Calculated properties

compound, space group, system, method, V/N [Å3/atom]
yttrium gold germanide Y3AuGe3, C2/m, -, r2SCAN, 21.8
CoGe3S8F48, C2/m, -, r2SCAN+rVV10, 13.9
SrTeO3·H2O, P2_1/c, -, r2SCAN+rVV10, 13.5
ordered Sb2S1.5SeTe0.5, P3m1, -1.5% axial strain in the [1-100] direction, rev-vdW-DF2, 27.1
LaCuPb intermetallic, P6_3/mmc, -, r2SCAN, 25.9
SnHg2S2Te, I4/mmm, 1.5 GPa, r2SCAN, 24.4
calcium indium germanide CaIn2Ge2, P-3m1, -, r2SCAN, 25.1
PtS2Cl6, P-1, 2 GPa, rVV10, 23.0
Ba2Al7Sn intermetallic, P-4m2, -, PET-OMat-S (machine-learned potential), 24.8
lithium manganese oxide Li5Mn6O12, P1, -, r2SCAN+U, 9.6
Pt7InB2, C222, -, r2SCAN, 14.4
LaYCo2, Amm2, -, r2SCAN, 23.0
rubidium iron fluoride RbFeF6, R-3m, -, HSE06, 16.3
CaY5 intermetallic, Amm2, -, r2SCAN, 34.5
BSi2As, I-42d, 1.5 GPa, r2SCAN0, 15.8
lithium manganese sulfide Li6MnS4, P4_2/nmc, -, r2SCAN, 16.9